DFT results

DFT-PBEsol gives rhombohedral Be3ZnTeS3 (R3m, No. 160) a unit cell volume (hexagonal axes, 24 atoms) of 414.6 Å³ and a volume per atom of 17.27 Å³.